{"compound": "Sc2(CN2)3", "space_group": "C2/m", "method": "r2SCAN+D4", "net spin moment [μ_B/atom]": 0.00}
{"compound": "PbThF6", "space_group": "P-6m2", "method": "r²SCAN", "net spin moment [μ_B/atom]": 0.00}
{"compound": "Be5H12K2", "space_group": "P1, No. 1", "method": "r²SCAN", "net spin moment [μ_B/atom]": 0.00}
{"compound": "AcBO3", "space_group": "P2_1/m, No. 11", "method": "r²SCAN", "net spin moment [μ_B/atom]": 0.00}
{"compound": "F6FePdRb", "space_group": "R-3m, No. 166", "method": "r2SCAN+U", "net spin moment [μ_B/atom]": 0.00}
{"compound": "BeF4Li2", "space_group": "I4/m, No. 87", "method": "r2SCAN+rVV10", "net spin moment [μ_B/atom]": 0.00}
{"compound": "Cd2GaTe4Tl", "space_group": "I-42m, No. 121", "method": "r²SCAN", "net spin moment [μ_B/atom]": 0.00}
{"compound": "AuKSe", "space_group": "Pmma, No. 51", "method": "r²SCAN", "net spin moment [μ_B/atom]": 0.00}
{"compound": "N3ReSr", "space_group": "C2/c, No. 15", "method": "GGA-PBE", "net spin moment [μ_B/atom]": 0.00}
{"compound": "NbBrCl3", "space_group": "C2/m", "method": "r2SCAN+rVV10", "net spin moment [μ_B/atom]": 0.00}
{"compound": "C2N4Th", "space_group": "I4/mmm, No. 139", "method": "r2SCAN+D4", "net spin moment [μ_B/atom]": 0.00}
{"compound": "CsTa2HO5", "space_group": "I41md", "method": "r²SCAN", "net spin moment [μ_B/atom]": 0.00}
{"compound": "CMn3Ru", "space_group": "P-4m2, No. 115", "method": "r²SCAN", "net spin moment [μ_B/atom]": 0.00}
{"compound": "AlTe2Tl", "space_group": "I4/mcm, No. 140", "method": "HSEsol", "net spin moment [μ_B/atom]": 0.00}
{"compound": "Li2P2Pt", "space_group": "P2_1/c, No. 14", "method": "r2SCAN+rVV10", "net spin moment [μ_B/atom]": 0.00}
{"compound": "GeInO3", "space_group": "P-31m, No. 162", "method": "r²SCAN", "net spin moment [μ_B/atom]": 0.00}
{"compound": "Na2LiAlF6", "space_group": "P21/c", "method": "r2SCAN+rVV10", "net spin moment [μ_B/atom]": 0.00}
{"compound": "HgTe2Zn", "space_group": "I-42d, No. 122", "method": "r2SCAN+rVV10", "net spin moment [μ_B/atom]": 0.00}
{"compound": "CrOPdSe", "space_group": "Pm, No. 6", "system": "+1.6% [001] uniaxial strain", "method": "WC", "net spin moment [μ_B/atom]": 0.00}
{"compound": "B3Be3C3N", "space_group": "P6_3/mmc, No. 194", "method": "r²SCAN", "net spin moment [μ_B/atom]": 0.00}
{"compound": "BePt2", "space_group": "I4/mmm, No. 139", "method": "r²SCAN", "net spin moment [μ_B/atom]": 0.00}
{"compound": "F8GeMn", "space_group": "C2/m, No. 12", "method": "r2SCAN+U", "net spin moment [μ_B/atom]": 0.00}
{"compound": "C11b NbSi2", "space_group": "I4/mmm, No. 139", "method": "r²SCAN", "net spin moment [μ_B/atom]": 0.00}
{"compound": "PSCl", "space_group": "Cc", "method": "rev-vdW-DF2", "net spin moment [μ_B/atom]": 0.00}
{"compound": "MgO3Te", "space_group": "P1, No. 1", "method": "r2SCAN+rVV10", "net spin moment [μ_B/atom]": 0.00}
{"compound": "Lu2MgS4", "space_group": "Pnma, No. 62", "method": "HSE", "net spin moment [μ_B/atom]": 0.00}
{"compound": "Ca2O6ReTc", "space_group": "P-1, No. 2", "method": "r²SCAN", "net spin moment [μ_B/atom]": 0.00}
{"compound": "chalcopyrite BCuS2", "method": "vdW-DF-cx", "net spin moment [μ_B/atom]": 0.00}
{"compound": "InNi3S2Sn", "space_group": "R-3m, No. 166", "method": "r²SCAN", "net spin moment [μ_B/atom]": 0.00}
{"compound": "NaLa2RhO6", "space_group": "P21/c", "method": "r²SCAN", "remark": "the magnetic order is undecided", "net spin moment [μ_B/atom]": 0.20}
{"compound": "H5Mo3Ru3", "space_group": "P3m1, No. 156", "method": "r²SCAN", "net spin moment [μ_B/atom]": 0.00}
{"compound": "Ag2HgI4", "space_group": "I-4", "method": "r2SCAN+rVV10", "net spin moment [μ_B/atom]": 0.00}